compound, space group, system, observed, method, remark, result
Cu2YGe2, "I4/mmm, no. 139", -, -, r2SCAN meta-GGA, -, "resistivity temperature coefficient α at room temperature 0.36 % per K; specific electrical resistance at 77 K 2.3 uOhm cm; lowest 8 nm nanowire resistivity among the three axes at room temperature 37 uOhm cm; electronic mean free path λ at room temperature weighted by contribution to the current 15 nm; transport relaxation time τ_tr (Drude model, 300 K) 16 fs; electronic thermal conductivity κ_e at room temperature estimated using the Wiedemann-Franz law 53 W/m-K"
ZnHgBe2Se4, "P3m1, no. 156", -, -, DFT (PBEsol), -, lowest zone-centre optic mode frequency (negative when imaginary) 23.26 cm⁻¹
rock-salt LaP, Fm-3m, "interstitial P, in the growth that favours it most", -, r2SCAN+rVV10 with HSE06 band edges, further charges may be stable, formation energy E_f of the defect with charge +3 for a Fermi level at the top of the valence band 1.27 eV; formation energy E_f of the defect with charge +2 for a Fermi level at the top of the valence band 1.39 eV; formation energy E_f of the defect with charge +1 for a Fermi level at the top of the valence band 1.51 eV; formation energy E_f of the defect with charge 0 for a Fermi level at the top of the valence band 1.64 eV
Sn8Si7C, "Cm, no. 8", -, -, DFT-LDA, -, calculated gap between the highest occupied and lowest unoccupied levels 0.000 eV
Y2Si4CN6, "P21/c, no. 14", -, -, an estimate of Ce³⁺'s light (r2SCAN+U ΔSCF and a learned potential's force constants), -, "estimated Ce³⁺ Stokes shift 0.32 eV; est. emission FWHM per band (Ce³⁺ doublet, 300 K) 239 meV"
CdCu2SiS4, "Pmn21, no. 31", -, "density 4.2621 g/cm³ (low-temperature, orthorhombic, X-ray density)", HSE06 hybrid DFT, -, ρ_calc 4.22 g/cm³; energy relative to competing phases -31 meV/atom
ScBi3Se6, R3m, -, -, PET-OMat-S+D3(BJ) (machine-learned potential), -, average volume per atom 27 Å³ per atom
TiHfGe, "I4/mmm, no. 139", -, -, r2SCAN meta-GGA, -, average volume per atom 18 Å³ per atom
La4N2O(11-20) surface, "R-3m, no. 166", 5.4 Å slab, -, HSE06 hybrid DFT, doubtful: it includes the strain energy of another functional's geometry, surface energy per unit area 0.8 J m⁻²
C16H12N2, "P21/c, no. 14", -, -, r2SCAN+rVV10, -, V_zz at the N nucleus -7.71 ×10²¹ V/m²; electric field gradient asymmetry η at the nitrogen nucleus 0.15; N NQCC (absolute value) 3.81 MHz; highest nuclear quadrupole resonance frequency of nitrogen 3.00 MHz
BaCuScTeS2, Cmcm, -, -, r2SCAN+rVV10, -, normalized first moment of the occupied Te 5s projected density of states about the VBM -11.49 eV; Te 5p orbital occupancy per atom 4.9; normalized first moment of the occupied Te 5p projected density of states about the VBM -3.07 eV; S 3p orbital occupancy per atom 5.1; normalized first moment of the occupied S 3p projected density of states about the VBM -3.55 eV
Al4FeCr3, "P4/mmm, no. 123", -, -, DFT-LDA, not the ground state, DOS within ~0.2 eV of E_F 0.928 states/eV per atom; spin polarisation near the Fermi level -12.92 %; maximum local spin moment 2.160 μB
Ga2Mg2SrN4, "Cm, no. 8", -, -, r2SCAN meta-GGA, signs depend on the cell's orientation, electronic contribution to the electro-optic coefficient r11 -0.80 pm/V; electronic contribution to the electro-optic coefficient r31 -1.05 pm/V; electronic contribution to the electro-optic coefficient r53 -1.01 pm/V; electronic contribution to the electro-optic coefficient r62 0.79 pm/V; electronic contribution to the electro-optic coefficient r33 0.26 pm/V; electronic contribution to the electro-optic coefficient r21 0.80 pm/V
BiLa3O4Se3, "Amm2, no. 38", valence-band holes, -, r2SCAN+SOC, -, thermoelectric power at 900 K and a carrier density of 1e+18 cm⁻³ 751 μV K⁻¹; thermoelectric power at 900 K and a carrier density of 1e+19 cm⁻³ 554 μV K⁻¹; thermoelectric power at 900 K and a carrier density of 1e+20 cm⁻³ 357 μV K⁻¹; thermoelectric power at 900 K and a carrier density of 1e+21 cm⁻³ 169 μV K⁻¹
Ge4Se3S, P-1, "Ti on Ge's site, site 2i at 0.24 0.62 0.62, in the growth that favours it most", -, r2SCAN+rVV10 with HSE06 band edges, -, formation energy E_f of the defect with charge +2 for a Fermi level at the top of the valence band 1.55 eV; formation energy E_f of the defect with charge +1 for a Fermi level at the top of the valence band 1.49 eV; formation energy E_f of the defect with charge 0 for a Fermi level at the top of the valence band 2.12 eV; formation energy E_f of the defect with charge -1 for a Fermi level at the top of the valence band 3.32 eV; formation energy E_f of the defect with charge -2 for a Fermi level at the top of the valence band 4.80 eV
CuTaSi, "Pnma, no. 62", -, -, r2SCAN meta-GGA, -, average interband dielectric loss factor ε″ over the 800–2500 nm band 39
TlCeS2O8, "R-3m, no. 166", -, -, r2SCAN+U, -, formation enthalpy -2.2 eV per atom
GaAuO2(11-20) surface, "R-3m, no. 166", terminated by GaAuO2 over GaAuO2, -, r2SCAN meta-GGA, -, surface energy per unit area 1.1 J m⁻²
Ga3In4P6Sb, "R3m, no. 160", -, -, DFT (PBEsol), -, incompressibility 67 GPa
PbFe, "P6/mmm, no. 191", -, -, HISS, -, lowest zone-centre optic mode frequency (negative when imaginary) 41.35 cm⁻¹
CuEuSb, "P63/mmc, no. 194", -, -, DFT (PBEsol), -, plasma frequency of the majority-spin carriers 1.7 eV; density of states at the Fermi energy in the majority spin channel 0.37 per eV per atom; λ (majority spin) 0.21; spin-resolved λ_tr for the majority channel 0.22; minority-spin plasma energy 0.60 eV; N(E_F) for minority spin 0.008 per eV per atom
Y4Ir3, R-3m, -, -, r2SCAN meta-GGA, -, reflectance dip wavelength 400 nm; reflectance R(λ_dip) 36 %
C4H12CuN10O2, P21/c, -, -, r2SCAN+rVV10, -, C11 27.8 GPa; C12 11.7 GPa; C13 11.7 GPa; C22 33.7 GPa; C23 26.9 GPa; C33 57.8 GPa
Ru2CaO6, "Pnma, no. 62", at 600 kelvin, -, r2SCAN meta-GGA, -, median mean free path of heat-carrying phonons 14 nm; median heat-carrier speed 3.4 km/s; median lifetime of heat-carrying phonons 3.8 ps